At the r2SCAN+D3(BJ) level, HfSeTe [P3m1] (remark: without LO-TO splitting) shows a top zone-centre optical mode of 214 1/cm. According to MACE-MPA-0 (machine-learned potential), In2Ga5N7 [R3m] (remark: without LO-TO splitting) has a top zone-centre optical mode of 691 1/cm.